First-principles data

Ga<sub>5</sub>Al<sub>3</sub>N<sub>8</sub> (space group Cm, #8)
functional: SevenNet-l3i5 (machine-learned potential)
cell volume V (32 atoms): 361.8 Å³

MAX-phase V<sub>2</sub>GeC
functional: r2SCAN0
cell volume V: 90.88 Å³
number of atoms in the cell: 8

CdSnTeO<sub>6</sub> (space group P312, #149)
functional: HSE06
cell volume V: 116.6 Å³
number of formula units Z: 1
volume per atom: 12.96 Å³

La<sub>5</sub>PdSn<sub>2</sub> (space group I4/mmm, #139)
functional: PET-OMAD-S (machine-learned potential)
cell volume V: 450.2 Å³
number of atoms in the cell: 16
volume per atom: 28.14 Å³